Q: What does DFT-r2SCAN give for Ba₃SrGa in C2/m?
A: The ΔE_hull is 49 meV per atom, the cohesive energy is 2.32 eV atom⁻¹ and the ρ_calc is 3.53 g/cm³.

Task: estimate the DFT-r2SCAN result for Sr₂MgTeO₆ in C2/m.
Answer: ρ_calc 5.65 g/cm³, energy relative to competing phases -64 meV per atom and cohesive energy 5.01 eV atom⁻¹